Q: What does DFT-r2SCAN give for ScGeSe in P4/nmm?
A: The superconducting gap parameter Δ is 0.33 meV, the spread in the pairing gap Δ is 110 %, the London penetration depth λL is 46 nm, the ξ is 330 nm, the Sommerfeld constant γ including the electron-phonon factor (1 + λ) is 3.5 mJ/(K² mol of formula units) and the total DOS at the Fermi level (both spins) is 0.32 per eV per atom.

Q: What does DFT-r2SCAN give for Ni2ZrSb in P6_3/mmc?
A: The superconducting gap parameter Δ is 0.20 meV, the spread in the pairing gap Δ is 70 %, the London penetration depth λL is 77 nm, the ξ is 190 nm, the Sommerfeld constant γ including the electron-phonon factor (1 + λ) is 11 mJ/(K² mol of formula units) and the total DOS at the Fermi level (both spins) is 0.77 per eV per atom.

Q: What does DFT-r2SCAN give for BaPdAs in P-6m2?
A: The superconducting gap parameter Δ is 0.11 meV, the London penetration depth λL is 56 nm, the ξ is 780 nm, the Sommerfeld constant γ including the electron-phonon factor (1 + λ) is 5.0 mJ/(K² mol of formula units), the total DOS at the Fermi level (both spins) is 0.47 per eV per atom and the unscreened plasma frequency is 4.3 eV.

Q: What does DFT-r2SCAN give for AlB2-type YB2 in P6/mmm?
A: The superconducting gap parameter Δ is 0.13 meV, the spread in the pairing gap Δ is 76 %, the London penetration depth λL is 45 nm, the ξ is 740 nm, the Sommerfeld constant γ including the electron-phonon factor (1 + λ) is 2.8 mJ/(K² mol of formula units) and the total DOS at the Fermi level (both spins) is 0.28 per eV per atom.

Task: estimate the DFT-r2SCAN result for LaGa2Al2 in I4/mmm.
Answer: superconducting gap parameter Δ 0.17 meV, spread in the pairing gap Δ 24 %, London penetration depth λL 46 nm, ξ 590 nm, Sommerfeld constant γ including the electron-phonon factor (1 + λ) 7.6 mJ/(K² mol of formula units) and total DOS at the Fermi level (both spins) 0.43 per eV per atom

Q: What does DFT-r2SCAN give for ZrTc2 in P63/mmc?
A: The superconducting gap parameter Δ is 2.3 meV, the spread in the pairing gap Δ is 25 %, the London penetration depth λL is 74 nm, the ξ is 14 nm, the Sommerfeld constant γ including the electron-phonon factor (1 + λ) is 13 mJ/(K² mol of formula units) and the total DOS at the Fermi level (both spins) is 0.86 per eV per atom.

Task: estimate the DFT-r2SCAN result for NiPdP in P-62m.
Answer: superconducting gap parameter Δ 0.30 meV, spread in the pairing gap Δ 22 %, London penetration depth λL 63 nm, ξ 150 nm, Sommerfeld constant γ including the electron-phonon factor (1 + λ) 7.3 mJ/(K² mol of formula units) and total DOS at the Fermi level (both spins) 0.65 per eV per atom

Q: What does DFT-r2SCAN give for YRu4Sn6 in I-42m?
A: The superconducting gap parameter Δ is 0.11 meV, the London penetration depth λL is 160 nm, the ξ is 220 nm, the Sommerfeld constant γ including the electron-phonon factor (1 + λ) is 25 mJ/(K² mol of formula units), the total DOS at the Fermi level (both spins) is 0.65 per eV per atom and the unscreened plasma frequency is 1.5 eV.

Task: estimate the PBEsol + SOC result for IrIn2 in Fddd.
Answer: superconducting gap parameter Δ 0.33 meV, spread in the pairing gap Δ 36 %, London penetration depth λL 67 nm, ξ 170 nm, Sommerfeld constant γ including the electron-phonon factor (1 + λ) 6.7 mJ/(K² mol of formula units) and total DOS at the Fermi level (both spins) 0.57 per eV per atom

Q: What does PBEsol + SOC give for Cu3Au-type TiIr3?
A: The superconducting gap parameter Δ is 0.031 meV, the London penetration depth λL is 41 nm, the ξ is 2500 nm, the Sommerfeld constant γ including the electron-phonon factor (1 + λ) is 9.0 mJ/(K² mol of formula units), the total DOS at the Fermi level (both spins) is 0.69 per eV per atom and the unscreened plasma frequency is 5.6 eV.